First-principles data

Q: What does r2SCAN+rVV10 give for Ag1 Sb1 Te1 [P-1]?
A: The magnetic moment is 0.00 μB per formula unit.

Task: estimate the HSE12 result for SmRhO3 [Pnma] (remark: other calculations of this phase find no net moment).
Answer: magnetic moment per formula unit 5.0 μB

Q: What does HSEsol give for Fe1 Mn1 S1 Se1 [R3m] (remark: another spin order may be lower)?
A: The magnetic moment is 5.0 μB/formula unit.

Q: What does r2SCAN+rVV10 give for CaCu5-type YNi5?
A: The net moment is 1.88 μB/formula unit.

Task: estimate the HISS result for Fe3 Ir8 [C2/m].
Answer: M_tot 10.97 μB per formula unit

Task: estimate the r²SCAN result for Fe1 Pt2 V1 [P4/mmm].
Answer: net magnetic moment per f.u. 0.98 μ_B

Task: estimate the r²SCAN result for Ir1 Mg2 O4 [Cmmm].
Answer: magnetic moment 0.00 μB per formula unit

Task: estimate the r2SCAN+rVV10 result for Cl1 N1 Sr1 [C2/m].
Answer: magnetic moment 0.21 μB/formula unit

Task: estimate the r2SCAN+rVV10 result for Hg1 In5 Ni6 [Pmmm].
Answer: magnetic moment 0.00 μB/formula unit

Q: What does OFR2 give for Co1 Cr1 Ni2 S4 [P-42m] (remark: another spin order may be lower)?
A: The magnetic moment is 2.53 μB/formula unit.

Q: What does vdW-DF give for Mn1 Nb1 Zn4 [F-43m] (remark: another spin order may be lower)?
A: The net moment is 0.61 μB/formula unit.

Task: estimate the r2SCAN+U result for Cr2 O10 P2 Zn1 [P21/c].
Answer: magnetic moment per formula unit 4.00 μB

Q: What does LDA give for CrTi5ZrN7 [R3m] (remark: another spin order may be lower)?
A: The total spin moment per formula unit is 2.05 μB.

Task: estimate the PBEsol result for F4 In1 Mn1 [P-43m].
Answer: net magnetic moment per f.u. 0.00 μ_B

Q: What does r2SCAN+rVV10 give for Ca16Mg7FeBi16 [P1]?
A: The net moment is 0.00 μB/formula unit.

Task: estimate the r2SCAN+rVV10 result for Ac2 Cs2 Pa1 S6 [C2/m].
Answer: total magnetic moment 1.00 μB per formula unit

Q: What does r2SCAN+rVV10 give for Al1 N5 Zr3 [C2/m]?
A: The total spin moment is 0.00 μB/formula unit.

Q: What does r2SCAN+rVV10 give for chalcopyrite CdSnSb2?
A: The net moment per formula unit is 0.00 μB.

Task: estimate the r²SCAN result for Au3 Cd1 [P63/mmc].
Answer: net magnetic moment 0.00 μB/formula unit

Q: What does r2SCAN+U give for Fe1 Ga1 Li2 O4 [P2/m]?
A: The net magnetic moment per f.u. is 0.00 μ_B.

Task: estimate the PBE result for Ir6 V1 Zr1 [P4/mmm].
Answer: net magnetic moment 0.00 μB/formula unit

Task: estimate the r2SCAN+rVV10 result for As2 Ge1 Pd1 [Cc].
Answer: total magnetic moment 0.00 μB/formula unit

Task: estimate the r²SCAN result for Na2HfF6 [P321].
Answer: magnetic moment 0.00 μB/formula unit

Q: What does r²SCAN give for Be2 Rh1 [I4/mmm]?
A: The magnetic moment is 0.00 μB/formula unit.

Q: What does r²SCAN give for Hf1 Ta1 Tc2 [Fm-3m]?
A: The magnetic moment is 0.00 μB/formula unit.

Q: What does r²SCAN give for Na2USiO6 [P21/m]?
A: The net moment is 0.00 μB/formula unit.

Q: What does r2SCAN+rVV10 give for Fe2(SO4)3 [R-3]?
A: The magnetic moment per formula unit is 0.00 μB.

Task: estimate the HSEsol result for O3-type sodium chromium disulfide.
Answer: net magnetic moment 3.0 μB per formula unit

Q: What does optB86b-vdW give for In3 Se4 [R-3m]?
A: The magnetic moment per formula unit is 0.00 μB.

Task: estimate the r2SCAN+rVV10 result for Ba1 Ge2 Ni2 [I4/mmm].
Answer: total spin moment 0.00 μB/formula unit

Q: What does PBE+D3(BJ) give for S2 Se4 Sn2 V1 [Cm] (remark: another spin order may be lower)?
A: The magnetic moment per formula unit is 1.13 μB.

Task: estimate the r²SCAN result for Cr1 Mn1 Te2 [P-3m1] (remark: doubtful: it relaxed to a cell whose proportions differ from the given one's by over 8%).
Answer: magnetic moment per formula unit 8.91 μB